Calculations on the tetragonal SrAu2O4(100)/tetragonal HfO2(101) heterointerface with r2SCAN+rVV10 with HSE06 band edges yield a valence band offset (film relative to the substrate) of 0.431 eV and a conduction band offset (film relative to the substrate) of -2.74 eV. With r2SCAN+rVV10 with HSE06 band edges, we obtain for the orthorhombic NdBO3(101)/cubic CaO(100) heterointerface (remark: 4f levels left out) a valence band offset (film relative to the substrate) of -1.43 eV and a conduction band offset (film relative to the substrate) of -0.322 eV. Calculations on the cubic MnSe(100)/cubic MgSe(100) heterointerface with r2SCAN+rVV10 with HSE06 band edges yield a valence band offset (film relative to the substrate) of 0.902 eV and a conduction band offset (film relative to the substrate) of 0.563 eV.